First-principles data

Sr2Ag5Ga4 (Fmmm); r²SCAN; E_above_hull: 74 meV per atom; cohesive energy: 2.92 eV per atom; Fermi-level density of states: 0.38 per eV per atom; band-structure Sommerfeld coefficient γ$_{band}$: 9.8 mJ/(mol K²); ρ$_{calc}$: 6.89 g/cm^3
Pd2Cu13 (P-1); r²SCAN; E_above_hull: 13 meV per atom; cohesive energy: 3.96 eV per atom; Fermi-level density of states: 0.32 per eV per atom; band-structure Sommerfeld coefficient γ$_{band}$: 11.4 mJ/(mol K²); ρ$_{calc}$: 9.62 g/cm^3
ZnPtSr$_3$ (P2$_1$/m, No. 11); r²SCAN; E_above_hull: 48 meV per atom; cohesive energy: 2.98 eV per atom; Fermi-level density of states: 0.83 per eV per atom; band-structure Sommerfeld coefficient γ$_{band}$: 9.80 mJ/(mol K²); ρ$_{calc}$: 5.08 g/cm^3; formation energy E$_f$ calculated with spin–orbit coupling (SOC): -0.454 eV per atom
La$_2$SrSe$_3$ (Immm, No. 71); r2SCAN+rVV10; E_above_hull: 38 meV per atom; cohesive energy: 5.36 eV per atom; Fermi-level density of states: 0.44 per eV per atom; band-structure Sommerfeld coefficient γ$_{band}$: 6.24 mJ/(mol K²); ρ$_{calc}$: 5.82 g/cm^3